DFT results

Task: estimate the PBEsol result for CoPdB2 [P21/c].
Answer: d_min(B–first shell) 1.726 Å and distance from boron to the furthest atom in its first coordination sphere 1.827 Å